crystal; space group; functional; result
Li8HgAl2; R-3m; r²SCAN; "interband imaginary permittivity ε″ at 3 eV 11; interband imaginary permittivity ε″ at 5 eV 2.5"
C36 Laves phase TiCr2; -; r²SCAN; "bare Drude plasma energy 3.37 eV; smallest principal value of unscreened ħω_p 3.01 eV; lowest bulk plasmon energy 10.28 eV; plasmonic quality factor −ε_1/ε_2 at 633 nm 0.11; solar energy absorption of an opaque layer 36 %; luminous transmittance T_lum for a 10 nm thin film 12 %"
BaEr2Se4 (barium erbium selenide); #62; r2SCAN+rVV10; "largest phonon frequency in the Brillouin zone 221 cm^-1; highest LO phonon frequency at Γ 221 cm^-1; phonon band center 121 cm^-1; equivalent Debye temperature for the first phonon frequency moment 232 K; maximum phonon gap width Δω_max 0 cm^-1; phonon zero-point energy E_ZP 22.5 meV/atom"
B2 C2 Sm1; #127; r²SCAN; "C11 499 GPa; C12 191 GPa; C13 53.0 GPa; C33 230 GPa; C44 102 GPa; C66 184 GPa"